Simulation summary

MoCrS₄ [P6̄m2, No. 187]; r2SCAN+rVV10; states at the Fermi level per eV per atom of its element (Cr 3d): 0.21; states at the Fermi level per eV per atom of its element (Mo 4d): 0.028; states at the Fermi level per eV per atom of its element (S 3p): 0.034
PdF₄ [P2/c, No. 13]; r2SCAN+rVV10; hole mass (at 3° from a): 3.5 m_e; hole mass (along b): 4.0 m_e; hole mass (at 3° from the normal to the ab plane): 5.8 m_e
Y2Pd9Zn [P4/mmm]; r2SCAN; electrons per atom (filled shells, Y 4d): 2.0; band centre from the Fermi level (filled shells, Y 4d): -2.73 eV; electrons per atom (filled shells, Pd 4d): 9.4; band centre from the Fermi level (filled shells, Pd 4d): -2.53 eV; electrons per atom (filled shells, Zn 3d): 10; band centre from the Fermi level (filled shells, Zn 3d): -6.80 eV
K₂CsI₃ [P3̄m1, No. 164]; N12; bulk modulus: 10 GPa